{"formula": "cubic CuAu₃(100) deposited on cubic LaMg₂(100)", "xc": "r2SCAN+rVV10", "interfacial work of separation [J m⁻²]": 3.27, "minimum interfacial distance [Å]": 2.56, "work function of CuAu₃ minus that of LaMg₂ [eV]": 2.01}
{"formula": "tetragonal Nb₃B₂(100) deposited on cubic Ti₃AlC(100), fit 2", "xc": "r2SCAN+rVV10", "interfacial work of separation [J m⁻²]": 4.44, "minimum interfacial distance [Å]": 1.56, "work function of Nb₃B₂ minus that of Ti₃AlC [eV]": 0.0794}
{"formula": "triclinic HfZrO₄(101) [baddeleyite (-101)] deposited on orthorhombic SrGd₂O₄(001)", "xc": "r2SCAN+rVV10", "interfacial work of separation [J m⁻²]": 1.86, "minimum interfacial distance [Å]": 1.94, "interface dipole [eV]": 1.23}
{"formula": "P63/mmc MoSe2(0001) on P21/c SrNb2O6(101)", "xc": "r2SCAN+rVV10", "interfacial work of separation [J m⁻²]": 0.29, "minimum interfacial distance [Å]": 2.88, "interface dipole [eV]": -0.28}
{"formula": "I4/mcm W5Si3(101) on Ibam SiS2(100)", "xc": "r2SCAN+rVV10", "remark": "this method failed a lab check: work of separation", "interfacial work of separation [J m⁻²]": 0.924}
{"formula": "Pm-3m PdCu3(100) on R-3m Sb2Te3(0001)", "xc": "r2SCAN+rVV10", "remark": "this method failed a lab check: work of separation", "interfacial work of separation [J m⁻²]": 1.44}
{"formula": "cubic Mo₃Ge(100) deposited on cubic AuZn(100)", "xc": "r2SCAN+rVV10", "interfacial work of separation [J m⁻²]": 3.47, "minimum interfacial distance [Å]": 2.49, "work function of Mo₃Ge minus that of AuZn [eV]": -0.33}
{"formula": "tetragonal In(110) deposited on cubic Rb₃AuO(110)", "xc": "r2SCAN+rVV10", "remark": "this method failed a lab check: work of separation", "interfacial work of separation [J m⁻²]": 0.750}
{"formula": "cubic BAs(110) deposited on orthorhombic LaLuO₃(100)", "xc": "r2SCAN+rVV10", "interfacial work of separation [J m⁻²]": 1.78, "minimum interfacial distance [Å]": 1.44, "interface dipole [eV]": 2.43}
{"formula": "tetragonal Si₃Ge(112) [diamond structure (110)] deposited on cubic La₂O₃(110)", "xc": "r2SCAN+rVV10", "interfacial work of separation [J m⁻²]": 1.94, "minimum interfacial distance [Å]": 1.69, "interface dipole [eV]": 3.53}
{"formula": "cubic YIr₂(110) deposited on cubic YNiBi(110)", "xc": "r2SCAN+rVV10", "remark": "this method failed a lab check: work of separation", "interfacial work of separation [J m⁻²]": 2.96}
{"formula": "cubic Li(110) deposited on tetragonal Mo₂N(101), fit 3", "xc": "r2SCAN+rVV10", "interfacial work of separation [J m⁻²]": 2.66, "minimum interfacial distance [Å]": 1.89, "work function of Li minus that of Mo₂N [eV]": -0.679}
{"formula": "Cmcm Zr3AlN(010) on Fm-3m Ir(110)", "xc": "r2SCAN+rVV10", "interfacial work of separation [J m⁻²]": 6.07, "minimum interfacial distance [Å]": 2.32, "work function of Zr₃AlN minus that of Ir [eV]": -0.80}
{"formula": "P63/mmc MoSe2(0001) on Pbcm PbO(100)", "xc": "r2SCAN+rVV10", "interfacial work of separation [J m⁻²]": 0.35, "minimum interfacial distance [Å]": 3.70, "interface dipole [eV]": 0.21}
{"formula": "cubic Nb₃Sn(110) deposited on orthorhombic Au₂O₃(010)", "xc": "r2SCAN+rVV10", "remark": "this method failed a lab check: work of separation", "interfacial work of separation [J m⁻²]": 5.82}
{"formula": "cubic MgO(100) deposited on cubic Ba₂MgWO₆(100)", "xc": "r2SCAN+rVV10", "interfacial work of separation [J m⁻²]": 2.07, "minimum interfacial distance [Å]": 2.08, "interface dipole [eV]": -0.726}